Calculations on a neutral O vacancy in Cr2SiO4 [Fddd] (O-rich) with r2SCAN+U yield a net magnetic moment change Δμ of 0.0 μB.
Calculations on Nb2Mg3O8 [#12] (-4.5% axial strain along [001] at fixed cross-section) with DFT-r2SCAN yield a wavenumber of the lowest-lying optical phonon at the Brillouin zone centre (negative if imaginary) of 127.9 cm⁻¹.
Calculations on the point defect Sc_i in WScN3 [#161] (chemical potentials set by the host's decomposition products) with r2SCAN with HSE06 band edges (remark: further charges may be stable) yield a formation energy for E_F in the middle of the band gap of 1.20 eV.
With r2SCAN+rVV10, we obtain for rock-salt EuSe [#225] an absorptive part of the interband relative permittivity at 3 eV of 1.8 and an absorptive part of the interband relative permittivity at 5 eV of 5.2.